First-principles data

Q: What does r²SCAN give for BaZn2Al5 in Immm?
A: The cell volume is 319.4 Å³ and the number of atoms in the cell is 16.

Task: estimate the PET-OMAD-S (machine-learned potential) result for ZrCuSi2 in P4/nmm.
Answer: cell volume V (Z = 2) 120.7 Å³